First-principles data

LDA run on Sc4HfTiIn6 (space group I4/mmm) finished: total spin moment = 0.03 μB per formula unit
r2SCAN+rVV10 run on Cs2Ag2TiS4 (space group P4_2/mcm) finished: net magnetic moment per f.u. = 0.00 μ_B
rSCAN run on CoN (space group Fm-3m) finished: total magnetic moment = 0.00 μB per formula unit
r2SCAN run on Zr3InC (space group Pm-3m) finished: total spin moment = 0.00 μB per formula unit
rev-vdW-DF2 run on Rb2S (space group Pnma) finished: net moment per formula unit = 0.00 μB
r2SCAN run on rocksalt yttrium monoantimonide finished: net moment per formula unit = 0.00 μB
r2SCANh run on Mg16TcAs7N24 (space group Pm) finished: magnetic moment per formula unit = 2.00 μB
r2SCAN run on Fe5Pb (space group Cmmm) (remark: another spin order may be lower) finished: magnetic moment = 13.12 μB per formula unit
HSE06 run on SrCuMnGe2 (space group I-4m2) (remark: other calculations of this phase find no net moment) finished: total magnetic moment = 4.15 μB per formula unit
r2SCAN+U run on MnFeOF3 (space group P-1) finished: magnetic moment per formula unit = 0.00 μB
r2SCAN run on Ta3Mn5Co3Zn (space group P3m1) (remark: doubtful; another spin order may be lower) finished: net magnetic moment = 2.53 μB per formula unit
r2SCAN run on Ag3O (space group P-31m) finished: total magnetic moment = 0.00 μB per formula unit
PBEsol+SOC run on AuCrS2 (space group R-3m) finished: total magnetic moment per formula unit = 0.00 μB
r2SCAN+U run on Ni18MnO20 (space group I4/mmm) finished: total spin moment per formula unit = 3.00 μB
HSE06 run on Tb7RhI12 (space group R-3) (remark: 4f moments left out) finished: total magnetic moment = 0.00 μB/formula unit
r2SCAN+rVV10 run on K2MgNb2O4F6 (space group Fmm2) finished: magnetic moment per formula unit = 0.00 μB